First-principles data

Within DFT (LDA), InS (indium monosulfide) [C2/m] is found to have a unit cell volume of 175.2 Å³, a number of atoms in the cell of 8 and a volume per atom of 21.90 Å³.

Within r2SCAN+rVV10, Eu2InAlS5 [Cm] is found to have a volume of the unit cell (Z = 2) of 437.9 Å³.

B1 titanium carbide was studied in PET-OMAD-S (machine-learned potential), where its volume of the conventional unit cell equals 79.13 Å³ and its number of atoms in the cell equals 8.

MgVO2 [P4/mmm] was studied in r2SCAN+U, where its unit cell volume (4 atoms) equals 39.04 Å³ and its volume per atom equals 9.760 Å³.

baddeleyite-type hafnium oxide was studied in PET-MAD-S 1.6 (machine-learned potential), where its unit-cell volume equals 138.9 Å³, its number of atoms in the cell equals 12 and its volume per atom equals 11.57 Å³.

RbZnP [P-6m2] was studied in DFT-r2SCAN, where its cell volume equals 78.27 Å³, its number of formula units Z equals 1 and its volume per atom equals 26.09 Å³.

Within PET-OMat-S (machine-learned potential), Ni2PtPd [I4/mmm] is found to have a volume of the unit cell of 105.9 Å³, a number of formula units Z of 2 and a volume per atom of 13.24 Å³.

Within DFT-r2SCAN, Pb3STe2 [P-3m1] is found to have a cell volume V of 191.4 Å³ and a number of formula units Z of 1.

CuMgGe2O6 [C2/c] was studied in DFT-r2SCAN, where its conventional cell volume equals 440.4 Å³, its number of formula units Z equals 4 and its volume per atom equals 11.01 Å³.

Ag2VI3O11 [Pbca] was studied in PBE+U, where its cell volume equals 2089 Å³ and its number of formula units Z equals 8.

Within DFT-r2SCAN, Ti2Ta3NbMo10 [Pmmm] is found to have a conventional cell volume of 258.8 Å³ and a number of formula units Z of 1.

RhAsSe [P2_13] was studied in DFT-r2SCAN, where its conventional cell volume equals 212.7 Å³ and its number of formula units Z equals 4.

half-Heusler ScPtSb was studied in DFT-PBE, where its volume of the unit cell equals 261.1 Å³ and its number of formula units Z equals 4.

LiGaSe2 [I-42d] was studied in DFT-HSE06, where its volume of the unit cell equals 374.6 Å³ and its number of atoms in the cell equals 16.

MnRh2Te2Se2 [C2/m] was studied in DFT-r2SCAN, where its cell volume (Z = 2) equals 302.7 Å³.

CeS2 (cerium disulfide) [Fm-3m] was studied in DFT-PBEsol, where its unit cell volume (12 atoms) equals 270.1 Å³.

zinc-blende SiGe was studied in DFT-PBEsol, where its unit-cell volume equals 171.6 Å³ and its number of formula units Z equals 4.

Te2SO7 [Pmn2_1] was studied in r2SCAN+rVV10, where its cell volume V equals 284.8 Å³ and its number of atoms in the cell equals 20.

LiY2Ru [P4/mbm] was studied in SCAN, where its unit-cell volume equals 337.9 Å³, its number of formula units Z equals 4 and its volume per atom equals 21.12 Å³.

LiBaBiICl5 [P1] was studied in DFT-PBEsol, where its volume of the conventional unit cell equals 275.5 Å³, its number of atoms in the cell equals 9 and its volume per atom equals 30.61 Å³.

Within HSE06+D3, TeSe2 [R-3m] is found to have a cell volume (hexagonal axes, 9 atoms) of 253.4 Å³.

TaWSn2S8 [P3m1] was studied in r2SCAN+D3(BJ), where its conventional cell volume (12 atoms) equals 246.5 Å³ and its volume per atom equals 20.54 Å³.

Within DFT-PBEsol, HfGaSe [P4/nmm] is found to have a conventional cell volume (Z = 2) of 110.0 Å³.

Within DFT-PBEsol, ScGe2NbO8 [I-4] is found to have a unit cell volume (Z = 2) of 239.1 Å³.